First-principles data

compound & space group & case & functional & remark & result \\
\hline
Ti2Ir2BiAs & Pm & Bi vacancy, site 1a at 0.49 0 0.01 & r²SCAN with HSE06 band edges & - & full width at half maximum of the emission band at 300 K for electron capture at charge 0 0.18 eV \\
YB3O6 & C2/c & (100) surface & r²SCAN+rVV10 & - & E$_{vac}$ − E$_{VBM}$ 7.78 eV \\
alpha-BaZn$_{2}$As$_{2}$ & Pnma & - & r²SCAN with spin–orbit coupling & The undoped crystal's own electrons and holes change the coefficient by 10 μV/K or more up to 10¹⁸ per cm³ at 600 K and up to 10¹⁹ at 900 K, and the second set's often at heavier doping and lower temperature too. Those values, of which some even have their sign reversed, hang on the gap, and on giving electrons and holes the same relaxation time. r2SCAN usually makes a gap too narrow. HSE06 gives these bands a gap of 0.72 eV & undoped electrical conductivity over relaxation time along the a axis at 300 K 0.00012 ×10¹⁸ per Ω m s; undoped electrical conductivity over relaxation time along the a axis at 600 K 0.028 ×10¹⁸ per Ω m s; undoped electrical conductivity over relaxation time along the a axis at 900 K 0.22 ×10¹⁸ per Ω m s; ratio of b-axis electrical conductivity to relaxation time at 300 K without doping 0.00015 ×10¹⁸ per Ω m s; ratio of b-axis electrical conductivity to relaxation time at 600 K without doping 0.050 ×10¹⁸ per Ω m s; ratio of b-axis electrical conductivity to relaxation time at 900 K without doping 0.48 ×10¹⁸ per Ω m s \\
Mg$_{2}$ZnSe$_{2}$S & Cmc2$_{1}$ & vacant Se site (VSe) & r²SCAN with HSE06 band edges & - & unpaired electron count at charge +2 0.00; unpaired electron count at charge 0 0.00; unpaired electron count at charge -1 1 \\
KSb$_{2}$ & C2/m & - & r²SCAN with spin–orbit coupling & The undoped crystal's own electrons and holes change the coefficient by 10 μV/K or more up to 10¹⁹ per cm³ at 600 K and up to 10²⁰ at 900 K, and the second set's often at heavier doping and lower temperature too. Those values, of which some even have their sign reversed, hang on the gap, and on giving electrons and holes the same relaxation time. r2SCAN usually makes a gap too narrow. HSE06 gives these bands a gap of 0.64 eV & intrinsic electrical conductivity in the most conductive direction divided by the relaxation time at 300 K 0.0014 ×10¹⁸ per Ω m s; intrinsic electrical conductivity in the most conductive direction divided by the relaxation time at 600 K 0.29 ×10¹⁸ per Ω m s; intrinsic electrical conductivity in the most conductive direction divided by the relaxation time at 900 K 2.1 ×10¹⁸ per Ω m s; undoped electrical conductivity over relaxation time along the second principal axis at 300 K 0.00042 ×10¹⁸ per Ω m s; undoped electrical conductivity over relaxation time along the second principal axis at 600 K 0.079 ×10¹⁸ per Ω m s; undoped electrical conductivity over relaxation time along the second principal axis at 900 K 0.51 ×10¹⁸ per Ω m s \\
KBrF$_{2}$ & R$\bar{3}$m & - & HSE & - & computed E$_{g}$ 4.31 eV \\
K$_{5}$SbO$_{5}$ & C2 & - & r²SCAN with spin–orbit coupling & - & spin-orbit-induced spin splitting in the valence band 0.00 meV; conduction band spin-splitting energy 0.00 meV \\
MgHgSn$_{2}$P$_{4}$ & I$\bar{4}$ & - & r²SCAN+rVV10 & - & electron effective mass 0.10 mₑ \\
BaYS$_{2}$F & P4/mmm & - & r²SCAN+rVV10 & without LO-TO splitting & top zone-centre optical mode 464 cm^-1 \\
Ti2Pd3Ag & P4mm & Pt substituting for Ag, 1 in 4 & TM & - & N(E) within ~0.4 eV of E$_{F}$ 0.549 states/eV per atom \\
MnIn$_{2}$Br$_{4}$ & Fddd & - & r²SCAN+U+rVV10 & - & hull distance 94 meV/atom; density 3.98 g/cc \\
Y$_{5}$Fe$_{2}$B$_{6}$ & R$\bar{3}$m & - & r²SCAN & - & d$_{NN}$(B–B) 1.79 Å; d$_{NN}$(Fe–B) 2.13 Å; d$_{NN}$(Y–B) 2.65 Å; d$_{NN}$(Y–Fe) 2.86 Å \\